Computed values

revPBE+D3 gives monoclinic GaSe2Tl [C2/c, #15] (remark: D3 may have made this false; it relaxed far from the starting structure) a conventional cell volume of 1808 Å³ and a number of formula units Z of 16.